Simulation summary

Crystal & Space group & Method & Result \\
\hline
ordered SrZr₀.₅Ti₀.₅O₃ & P4/mmm & SevenNet-0 (machine-learned potential) & cell volume V (10 atoms) 135.2 Å³; volume per atom 13.52 Å³ \\
ordered Ga₀.₅In₀.₅P₀.₇₅As₀.₂₅ & Cc & DFT-r2SCAN & unit cell volume 753.6 Å³; number of atoms in the cell 32 \\
Ru & Fmm2 & GFN1-xTB (tight binding) & volume of the unit cell 171.7 Å³; number of atoms in the cell 12 \\
Co3Al & Fm-3m & DFT-r2SCAN & unit cell volume (Z = 4) 181.0 Å³ \\
CdHgZn3S5 & R3m & Stillinger-Weber (force field) & volume of the conventional unit cell (hexagonal axes) 652.2 Å³; number of formula units Z 3; volume per atom 21.74 Å³ \\
Y₂NiSn intermetallic & P2₁/m & DFT-r2SCAN & volume of the unit cell 193.0 Å³; number of formula units Z 2 \\
RaBe2Si2O7 & Pmn21 & DFT-r2SCAN & volume of the unit cell (Z = 2) 275.3 Å³; volume per atom 11.47 Å³ \\
strontium lead titanium oxide Sr₂PbTiO₆ & P4/mmm & DFT-PBEsol & volume of the unit cell 134.5 Å³; number of atoms in the cell 10; volume per atom 13.45 Å³ \\